{"compound": "MgIn2(BO3)2", "space_group": "P-1, #2", "system": "absolute temperature 600 K", "method": "r2SCAN", "median group velocity of heat-carrying phonons along the direction of highest thermal conductivity [km s⁻¹]": 2.0, "κ-weighted median phonon lifetime for transport along the most conductive direction [ps]": 2.5}
{"compound": "BaAgAuGeS4", "space_group": "C2, #5", "system": "absolute temperature 300 K", "method": "r2SCAN+rVV10", "median group velocity of heat-carrying phonons along the direction of highest thermal conductivity [km s⁻¹]": 1.3, "κ-weighted median phonon lifetime for transport along the most conductive direction [ps]": 10}